DFT results

formula & symmetry & method & result \\
\hline
K2AgCuF6 & Fm-3m & r2SCAN+U & net moment 0.00 μB/formula unit \\
Li2BiSe2Br & P-3m1 & GGA-PBEsol & magnetic moment per formula unit 0.00 μB \\
lead(II) sulfite & Pnma & r2SCAN meta-GGA & magnetic moment 0.00 μB per formula unit \\
GdMnB$_4$ & Cmmm & r2SCAN meta-GGA & total magnetic moment per formula unit 5.07 μB \\
WIr$_3$Si$_4$ & Pmc2$_1$ & r2SCAN meta-GGA & total spin moment per formula unit 0.00 μB \\
Y$_3$CrAl$_3$Si$_2$ & P$\bar{6}$2m & r2SCAN meta-GGA & total magnetic moment 0.00 μB per formula unit \\
MgMo2O7 & R-3m & r2SCAN+U & magnetic moment per formula unit 0.00 μB \\
MnZn$_2$Ta$_2$O$_8$ & C2/c & r2SCAN meta-GGA & magnetic moment per formula unit 0.00 μB \\